Calculations on Y2CuP in Amm2, orthorhombic with r²SCAN yield an average partial charge on yttrium by Bader partitioning of 1.56 e, an average partial charge on copper by Bader partitioning of -1.29 e and an average partial charge on phosphorus by Bader partitioning of -1.82 e.